DFT results

Ti-Mn compound Ti3Mn2 [P4/mmm]; r2SCAN meta-GGA; volume of the unit cell (Z = 2): 144.1 Å³
InGaAsP [Pmn21]; DFT (PBEsol); volume of the unit cell: 191.8 Å³; number of atoms in the cell: 8
LuYO4 [Cm]; r2SCAN meta-GGA; volume of the unit cell: 150.7 Å³; number of atoms in the cell: 12
Zr4S2Se5Te [P3m1]; r2SCAN+D3(BJ); volume of the unit cell (12 atoms): 305.0 Å³; volume per atom: 25.42 Å³